With HSE06+SOC, we obtain for free carriers (electrons) in AuPO₄ (C2/c) a maximum S²σ/τ at 300 K of 9.0 ×10¹⁰ W/(m K² s), a maximum S²σ/τ at 600 K of 16 ×10¹⁰ W/(m K² s) and a maximum S²σ/τ at 900 K of 18 ×10¹⁰ W/(m K² s).
Calculations on free carriers (electrons) in Ga₂CaTeO₆ (C2/c) with HSE06+SOC yield a maximum S²σ/τ at 300 K of 12 ×10¹⁰ W/(m K² s), a maximum S²σ/τ at 600 K of 20 ×10¹⁰ W/(m K² s) and a maximum S²σ/τ at 900 K of 25 ×10¹⁰ W/(m K² s).